Simulation summary

compound	space group	functional	remark	result
monoclinic HgZn7Ta8O28	No. 5	r²SCANh	-	unit cell volume 1194 Å³; number of formula units Z 2; volume per atom 13.57 Å³
trigonal NbW2RuN4	No. 156	SOGGA	-	unit cell volume 80.49 Å³; number of formula units Z 1; volume per atom 10.06 Å³
trigonal TlGaHfBr6	No. 163	r²SCAN+rVV10	-	volume of the unit cell (Z = 2) 624.1 Å³
Li2Pr2Ge3	Cmcm	DFT (r2SCAN)	-	cell volume 587.4 Å³; number of formula units Z 4
hexagonal Ca3PdAl3Ge2	No. 189	DFT (LDA)	-	unit cell volume (9 atoms) 174.1 Å³
Na2Ta4O11	R-3c	PBE0	-	unit cell volume (hexagonal axes, 102 atoms) 1223 Å³; volume per atom 11.99 Å³
monoclinic SeS2	No. 5	r²SCAN+rVV10	-	unit cell volume (Z = 2) 152.2 Å³; volume per atom 25.37 Å³
orthorhombic RhPdB	No. 59	r²SCAN+rVV10	-	cell volume (Z = 2) 73.50 Å³
tetragonal Pt3Pd	No. 139	PET-OMAD-S (machine-learned potential)	-	unit cell volume (8 atoms) 118.7 Å³
tetragonal Li2PtZn	No. 123	SevenNet-l3i5 (machine-learned potential)	-	conventional cell volume (4 atoms) 58.00 Å³
hexagonal YCo3B2	No. 191	LAK	-	unit cell volume (6 atoms) 67.80 Å³; volume per atom 11.30 Å³
triclinic CdZnV4O12	No. 2	DFT (r2SCAN)	-	volume of the conventional unit cell 206.5 Å³; number of formula units Z 1; volume per atom 11.47 Å³
In3Ga3P2As4	P3m1	SG4	-	unit-cell volume 292.3 Å³; number of formula units Z 1
orthorhombic ZrRhAl2	No. 63	DFT-PBEsol	-	volume of the unit cell (Z = 4) 265.3 Å³
hexagonal PtSTe	No. 186	DFT (LDA)	-	unit cell volume (6 atoms) 120.5 Å³
tetragonal HfSn3O5	No. 107	r²SCAN+rVV10	-	cell volume (18 atoms) 282.8 Å³
tetragonal IrNi5Zn4	No. 123	DFT-PBEsol	-	unit cell volume (Z = 1) 116.4 Å³
orthorhombic TaW3Se8	No. 44	GFN1-xTB (tight binding)	-	volume of the unit cell 444.6 Å³; number of formula units Z 2
Mg2ZrIn4	I4/mmm	DFT (r2SCAN)	-	unit cell volume (14 atoms) 320.6 Å³; volume per atom 22.90 Å³
trigonal Nb4W2Mo3	No. 164	DFT (r2SCAN)	-	unit cell volume 150.0 Å³; number of atoms in the cell 9
NaAu2Cu2P4	P-3m1	DFT-PBEsol	-	volume of the conventional unit cell (Z = 1) 168.8 Å³
monoclinic RbKMn2Br6	No. 15	r²SCAN+U+rVV10	-	unit cell volume (40 atoms) 1398 Å³; volume per atom 34.94 Å³
monoclinic ordered MgSe0.4Te0.6	No. 12	PET-MAD-S 1.6 (machine-learned potential)	-	volume of the unit cell 480.1 Å³; number of atoms in the cell 20
zinc-blende InBi	-	vdW-DF2	-	unit cell volume (Z = 4) 359.8 Å³
catangasite (Ca3Ga3TaSi2O14)	-	DFT (r2SCAN)	-	volume of the conventional unit cell (23 atoms) 283.1 Å³
triclinic Hg2(S3)(SO4)	No. 2	r²SCAN+rVV10	-	unit cell volume (Z = 2) 359.0 Å³
orthorhombic Ti2Co3NiAl10	No. 38	EAM (force field)	doubtful: it relaxed to a cell whose proportions differ from the given one's by over 8%	unit cell volume 492.2 Å³; number of atoms in the cell 32
orthorhombic Pd4TlSb2As	No. 44	DFT (r2SCAN)	-	unit cell volume (16 atoms) 317.8 Å³
monoclinic Zr6Al2PN	No. 12	PET-OMat-S (machine-learned potential)	-	unit-cell volume 381.6 Å³; number of formula units Z 2
Sr2PtZnN	P4/mmm	rev-vdW-DF2	-	volume of the unit cell (5 atoms) 112.1 Å³
orthorhombic LaCoO2Te	No. 25	CHGNet 0.3.0 (machine-learned potential)	doubtful: it relaxed to a cell whose proportions differ from the given one's by over 8%	unit-cell volume 98.94 Å³; number of formula units Z 1
tetragonal Ba2CoCuN	No. 123	PET-OMat-S (machine-learned potential)	-	volume of the conventional unit cell 117.5 Å³; number of atoms in the cell 5